Calculated properties

LaIr2As2 [P4/nmm] by DFT-r2SCAN → 4s orbital population per As atom (occupied states) 1.5, centre of gravity of the occupied As 4s states with respect to the Fermi energy -12.25 eV, 4p orbital population per As atom (occupied states) 3.4, centre of gravity of the occupied As 4p states with respect to the Fermi energy -4.84 eV
weberite-type Gd₃NbO₇ [Cmcm] by DFT-r2SCAN → 2p orbital population per O atom (occupied states) 4.9, occupied O 2p band center relative to the valence band maximum -2.23 eV
ScFe₃B₂ [P6/mmm] by DFT-r2SCAN → 3d orbital population per Sc atom (occupied states) 1.9, centre of gravity of the occupied Sc 3d states with respect to the Fermi energy -2.35 eV, 3d orbital population per Fe atom (occupied states) 6.8, centre of gravity of the occupied Fe 3d states with respect to the Fermi energy -2.82 eV, 2p orbital population per B atom (occupied states) 2.7, centre of gravity of the occupied B 2p states with respect to the Fermi energy -3.97 eV
RbHg5Cl11 [C2/m] by r2SCAN+rVV10 → 4p orbital population per Rb atom (occupied states) 6.0, occupied Rb 4p band center relative to the valence band maximum -8.63 eV, 5d orbital population per Hg atom (occupied states) 9.9, occupied Hg 5d band center relative to the valence band maximum -5.30 eV, 3p orbital population per Cl atom (occupied states) 5.6, occupied Cl 3p band center relative to the valence band maximum -1.56 eV
ScGeMoO₆ [P4₂nm] by r2SCAN+U → 4d orbital population per Mo atom (occupied states) 3.5, occupied Mo 4d band center relative to the valence band maximum -4.05 eV, 2p orbital population per O atom (occupied states) 4.9, occupied O 2p band center relative to the valence band maximum -3.12 eV
La₄Rh₇Ga₆ [Im3̄m] by DFT-r2SCAN → 5d orbital population per La atom (occupied states) 2.1, centre of gravity of the occupied La 5d states with respect to the Fermi energy -2.79 eV, 4f orbital population per La atom (occupied states) 0.2, centre of gravity of the occupied La 4f states with respect to the Fermi energy -1.77 eV, 4d orbital population per Rh atom (occupied states) 8.3, centre of gravity of the occupied Rh 4d states with respect to the Fermi energy -2.25 eV
Ru₄ZnAl₅ [P4/mmm] by DFT-r2SCAN → 4d orbital population per Ru atom (occupied states) 7.6, centre of gravity of the occupied Ru 4d states with respect to the Fermi energy -2.21 eV, 3d orbital population per Zn atom (occupied states) 9.9, centre of gravity of the occupied Zn 3d states with respect to the Fermi energy -8.07 eV, 3p orbital population per Al atom (occupied states) 2.1, centre of gravity of the occupied Al 3p states with respect to the Fermi energy -3.90 eV
AgIn(HPO₄)₂ [P2₁/c] by DFT-r2SCAN → 1s orbital population per H atom (occupied states) 0.4, occupied H 1s band center relative to the valence band maximum -8.58 eV, 3p orbital population per P atom (occupied states) 1.1, occupied P 3p band center relative to the valence band maximum -6.08 eV, 2p orbital population per O atom (occupied states) 5.0, occupied O 2p band center relative to the valence band maximum -3.84 eV
(NH₄)₂Si(NH₃)S₃·2NH₃ [P1̄] by r2SCAN+rVV10 → 3p orbital population per Si atom (occupied states) 2.0, occupied Si 3p band center relative to the valence band maximum -6.06 eV, 2p orbital population per N atom (occupied states) 4.3, occupied N 2p band center relative to the valence band maximum -6.68 eV, 1s orbital population per H atom (occupied states) 0.5, occupied H 1s band center relative to the valence band maximum -7.50 eV
GeVTe₃ [R3̄] by r2SCAN+rVV10 → 4s orbital population per Ge atom (occupied states) 1.4, centre of gravity of the occupied Ge 4s states with respect to the Fermi energy -9.25 eV, 4p orbital population per Ge atom (occupied states) 2.5, 3d orbital population per V atom (occupied states) 3.7, centre of gravity of the occupied V 3d states with respect to the Fermi energy -1.47 eV, 5s orbital population per Te atom (occupied states) 1.8
EuPtGe3 [I4mm] by DFT-r2SCAN → 4s orbital population per Ge atom (occupied states) 1.4, centre of gravity of the occupied Ge 4s states with respect to the Fermi energy -8.71 eV, 4p orbital population per Ge atom (occupied states) 2.6, centre of gravity of the occupied Ge 4p states with respect to the Fermi energy -3.78 eV
Sn₂VBr₆ [P2₁/c] by r2SCAN+U+rVV10 → 5s orbital population per Sn atom (occupied states) 1.9, occupied Sn 5s band center relative to the valence band maximum -5.62 eV, 5p orbital population per Sn atom (occupied states) 1.5, 3d orbital population per V atom (occupied states) 3.7, occupied V 3d band center relative to the valence band maximum -0.85 eV, 4p orbital population per Br atom (occupied states) 5.4
Ba2MnO4 [Pnma] by r2SCAN+U → 5p orbital population per Ba atom (occupied states) 5.9, occupied Ba 5p band center relative to the valence band maximum -12.01 eV, 3d orbital population per Mn atom (occupied states) 4.9, occupied Mn 3d band center relative to the valence band maximum -4.18 eV, 2p orbital population per O atom (occupied states) 5.1, occupied O 2p band center relative to the valence band maximum -3.13 eV
BaSc₂Si₃O₁₀ [P2₁/m] by DFT-r2SCAN → 2p orbital population per O atom (occupied states) 5.1, occupied O 2p band center relative to the valence band maximum -2.37 eV
K₃ZnFe₂F₉ [C2] by r2SCAN+U → 2p orbital population per F atom (occupied states) 5.8, occupied F 2p band center relative to the valence band maximum -5.08 eV
Sc₂VC₂ [C2/c] by DFT-r2SCAN → 3d orbital population per Sc atom (occupied states) 1.8, 3d orbital population per V atom (occupied states) 3.7, centre of gravity of the occupied V 3d states with respect to the Fermi energy -2.55 eV, 2p orbital population per C atom (occupied states) 3.4, centre of gravity of the occupied C 2p states with respect to the Fermi energy -3.06 eV
Y₂Ni₁₅Ga₂ [R3̄m] by DFT-r2SCAN → 4p orbital population per Ga atom (occupied states) 2.5, centre of gravity of the occupied Ga 4p states with respect to the Fermi energy -4.54 eV
La₂Au₄ZnAl₃ [P4̄m2] by DFT-r2SCAN → 3d orbital population per Zn atom (occupied states) 10, centre of gravity of the occupied Zn 3d states with respect to the Fermi energy -7.39 eV, 3p orbital population per Al atom (occupied states) 2.4, centre of gravity of the occupied Al 3p states with respect to the Fermi energy -2.87 eV
C₇H₃AsF₈N₄S₃ [P1̄] by r2SCAN+rVV10 → 4p orbital population per As atom (occupied states) 0.9, occupied As 4p band center relative to the valence band maximum -7.42 eV, 2p orbital population per N atom (occupied states) 3.4, occupied N 2p band center relative to the valence band maximum -3.99 eV, 3p orbital population per S atom (occupied states) 2.7, occupied S 3p band center relative to the valence band maximum -4.83 eV
Cs2SiSe2S [C2/m] by r2SCAN+rVV10 → 5p orbital population per Cs atom (occupied states) 6.0, occupied Cs 5p band center relative to the valence band maximum -7.78 eV, 3p orbital population per Si atom (occupied states) 2.2, 4p orbital population per Se atom (occupied states) 4.9, occupied Se 4p band center relative to the valence band maximum -1.13 eV, 3p orbital population per S atom (occupied states) 4.7
Cd2PdCl6 [C2/c] by r2SCAN+rVV10 → 4d orbital population per Cd atom (occupied states) 10, occupied Cd 4d band center relative to the valence band maximum -7.32 eV, 4d orbital population per Pd atom (occupied states) 8.8, occupied Pd 4d band center relative to the valence band maximum -1.50 eV, 3p orbital population per Cl atom (occupied states) 5.5, occupied Cl 3p band center relative to the valence band maximum -2.37 eV
InSnAsSe [P3m1] by r2SCAN+rVV10 → 4s orbital population per As atom (occupied states) 1.7, occupied As 4s band center relative to the valence band maximum -10.67 eV, 4p orbital population per As atom (occupied states) 3.5, occupied As 4p band center relative to the valence band maximum -2.91 eV, 4p orbital population per Se atom (occupied states) 4.5, occupied Se 4p band center relative to the valence band maximum -3.59 eV
TlLaSnCl₆ [P3̄1c] by r2SCAN+rVV10 → 5s orbital population per Sn atom (occupied states) 2.0, occupied Sn 5s band center relative to the valence band maximum -4.42 eV, 5p orbital population per Sn atom (occupied states) 1.3, 3p orbital population per Cl atom (occupied states) 5.4, occupied Cl 3p band center relative to the valence band maximum -2.56 eV
Ca2ScRh7As3 [I-4m2] by DFT-r2SCAN → 4p orbital population per As atom (occupied states) 3.7, centre of gravity of the occupied As 4p states with respect to the Fermi energy -4.28 eV
Sc₂TiTaN₄ [P2/m] by DFT-r2SCAN → 3d orbital population per Sc atom (occupied states) 1.6, centre of gravity of the occupied Sc 3d states with respect to the Fermi energy -4.34 eV, 3d orbital population per Ti atom (occupied states) 2.4, centre of gravity of the occupied Ti 3d states with respect to the Fermi energy -3.74 eV, 5d orbital population per Ta atom (occupied states) 3.1, centre of gravity of the occupied Ta 5d states with respect to the Fermi energy -4.83 eV
K₂CdCl₃F [Immm] by r2SCAN+rVV10 → 3p orbital population per K atom (occupied states) 6.0, occupied K 3p band center relative to the valence band maximum -11.39 eV, 4d orbital population per Cd atom (occupied states) 10, occupied Cd 4d band center relative to the valence band maximum -6.07 eV, 3p orbital population per Cl atom (occupied states) 5.7, occupied Cl 3p band center relative to the valence band maximum -1.08 eV
Er₂CdGe₂ [P4/mbm] by DFT-r2SCAN → 5d orbital population per Er atom (occupied states) 2.3, centre of gravity of the occupied Er 5d states with respect to the Fermi energy -2.52 eV, 4d orbital population per Cd atom (occupied states) 9.9, centre of gravity of the occupied Cd 4d states with respect to the Fermi energy -9.28 eV, 4s orbital population per Ge atom (occupied states) 1.4, centre of gravity of the occupied Ge 4s states with respect to the Fermi energy -9.08 eV
ordered Hf₀.₇₅Zr₀.₂₅ [Imm2] by DFT-r2SCAN → 5d orbital population per Hf atom (occupied states) 3.0, centre of gravity of the occupied Hf 5d states with respect to the Fermi energy -1.73 eV, 4d orbital population per Zr atom (occupied states) 3.1, centre of gravity of the occupied Zr 4d states with respect to the Fermi energy -1.71 eV
ZnSb2O4 [P42/mbc] by DFT-r2SCAN → 2p orbital population per O atom (occupied states) 5.1, occupied O 2p band center relative to the valence band maximum -3.06 eV
C9H11ClN2O [P-1] by r2SCAN+rVV10 → 2p orbital population per C atom (occupied states) 2.8, occupied C 2p band center relative to the valence band maximum -5.11 eV, 1s orbital population per H atom (occupied states) 0.6, occupied H 1s band center relative to the valence band maximum -6.70 eV, 2p orbital population per O atom (occupied states) 5.0, occupied O 2p band center relative to the valence band maximum -4.42 eV
NaInMo₂O₈ [P1̄] by DFT-r2SCAN → 5s orbital population per In atom (occupied states) 0.5, occupied In 5s band center relative to the valence band maximum -5.15 eV, 5p orbital population per In atom (occupied states) 0.7, occupied In 5p band center relative to the valence band maximum -3.51 eV, 4d orbital population per Mo atom (occupied states) 3.4, occupied Mo 4d band center relative to the valence band maximum -3.36 eV
YCoAl₄ [Pmma] by DFT-r2SCAN → 4d orbital population per Y atom (occupied states) 2.3, centre of gravity of the occupied Y 4d states with respect to the Fermi energy -2.77 eV, 3d orbital population per Co atom (occupied states) 8.1, centre of gravity of the occupied Co 3d states with respect to the Fermi energy -2.28 eV, 3p orbital population per Al atom (occupied states) 2.2, centre of gravity of the occupied Al 3p states with respect to the Fermi energy -3.92 eV